Simulation summary

1. CoMgAg<sub>2</sub>F<sub>6</sub> (P2<sub>1</sub>/c): r²SCAN+U electron mass (along a) 0.47 m_e, electron mass (along b) 0.49 m_e, electron mass (normal to the ab plane) 0.50 m_e